Crystal, Space group, Functional, Remark, Formation energy [eV per atom], lab value
Al2Ga2O9Sb2, "Pbam, no. 55", r2SCAN+U, -, -2.37, -
BaGa2Ir, "P63/mmc, no. 194", vdW-DF-cx, doubtful: it includes the strain energy of another functional's geometry, -0.49, -
β-potassium hexafluoroaluminate, -, GGA-PBEsol, -, -3.18, "K3AlF6 (I41/a): formation enthalpy = -3358.1 kJ/mol, or -3.4804 eV/atom"
W2Mo, Cmcm, r²SCAN, -, 0.00, -
C2CrMo2N2W, "P-3m1, no. 164", r²SCAN, -, -0.27, -
B2CCaMn2, "I4/mmm, no. 139", r²SCAN, -, -0.22, -
Ge3HoNi, "Cmmm, no. 65", r²SCAN, -, -0.60, -
H6Na2Si, "Fm-3m, no. 225", r²SCAN, -, -0.14, -
Ba5Bi2S6Te2, "P-3m1, no. 164", r2SCAN+rVV10, -, -1.73, -
CsCuS2SeZr, "Cmcm, no. 63", r2SCAN+rVV10, -, -1.45, -
HfNPdTi2, "P4/mmm, no. 123", r²SCAN, -, -1.09, -
lead thiocyanate, "C2/c, no. 15", r2SCAN+rVV10, -, 0.04, "formation enthalpy = 115.06 kJ/mol, or 0.17036 eV/atom"
GdSnO, C2/m, GGA-PBEsol, -, -2.13, -
Al5CuSc6, "Cmmm, no. 65", r²SCAN, -, -0.43, -
AgMg5Ni4, "P4/mmm, no. 123", r²SCAN, -, -0.11, -
Sc2ZnHfO6, R3, MACE-MPA-0+D3(BJ) (machine-learned potential), -, -3.28, -